Simulation summary

r²SCAN predicts that a (101)-oriented surface of orthorhombic Mg1 Si1 Sr1 in Pnma (SrSi termination above Sr) has an isotropic surface stress f (tensile positive) of 0.4 N/m. r²SCAN predicts that the (101) surface of Rb2PdH4 in P42/mnm (ending in Rb over 2 H) has an isotropic surface stress f (tensile positive) of 0.3 N/m. r2SCAN+rVV10 predicts that a (101)-oriented surface of tetragonal Ag1 Te2 Y1 in P4̄2₁m (Te termination above AgTe) has an isotropic surface stress f (tensile positive) of 0.4 N/m. r²SCAN predicts that a (001)-oriented surface of monoclinic Ni5 Pt2 in C2/m (Ni termination above Ni and Pt) has an isotropic surface stress f (tensile positive) of 1.2 N/m. r²SCAN gives a (111)-oriented surface of cubic In1 N1 Y3 in Pm3̄m (a half layer of N termination above Y₃In) an isotropic surface stress f (tensile positive) of 0.3 N/m. r²SCAN gives a (0001)-oriented surface of hexagonal B2 Rh6 Sn5 in P6̄2m (a half layer of Sn₂B termination above 3 Rh) an isotropic surface stress f (tensile positive) of -0.1 N/m. r2SCAN+rVV10 gives a (110)-oriented surface of inverse perovskite La₃InO (a half layer of La termination above LaInO) an isotropic surface stress f (tensile positive) of 0.5 N/m. r²SCAN predicts that a (101̄1)-oriented surface of trigonal Ba1 Ga2 Pd2 Sc1 in P3̄m1 (a half layer of Sc termination above Pd) has an isotropic surface stress f (tensile positive) of 0.0 N/m.